r²SCAN+rVV10 run on Bi3Ca7O2 (space group Cmmm, #65) finished: unit-cell volume = 588.7 Å³, number of formula units Z = 2
DFT (PBEsol) run on monoclinic Gd2O3 (space group C2/m, #12) finished: conventional cell volume = 424.6 Å³, number of formula units Z = 6
DFT (PBEsol) run on Pb2SSe (space group P4/mmm) finished: volume of the unit cell = 108.3 Å³, number of formula units Z = 1
r2SCAN meta-GGA run on LiMn2In (space group Fm-3m) finished: unit-cell volume (16 atoms) = 271.2 Å³
DFT-LDA run on As2SeTe2 (space group C2/m) finished: cell volume V = 507.8 Å³, number of formula units Z = 4
MS1 run on GeSi5C6 (space group R3, #146) finished: unit cell volume (hexagonal axes) = 382.8 Å³, number of atoms in the cell = 36
DFT (PBEsol) run on wurtzite InAs (space group P63mc) finished: unit-cell volume (Z = 2) = 115.2 Å³
MACE-MPA-0 (machine-learned potential) run on CrMg6LiO8 (space group P4/mmm, #123) finished: unit-cell volume = 153.1 Å³, number of formula units Z = 1
rev-vdW-DF2 run on BAs (space group P63/mmc) finished: volume of the unit cell (4 atoms) = 74.03 Å³, volume per atom = 18.51 Å³
r2SCAN meta-GGA run on Na2PuSe2S (space group C2/m) finished: unit-cell volume (24 atoms) = 599.3 Å³
PET-OMAD-S (machine-learned potential) run on Hg2Mg3SSe4 (space group R3m, #160) finished: unit cell volume (hexagonal axes) = 793.9 Å³, number of atoms in the cell = 30
vdW-DF3-opt1 run on SnHf4PN2 (space group P-6m2, #187) finished: unit-cell volume = 123.6 Å³, number of formula units Z = 1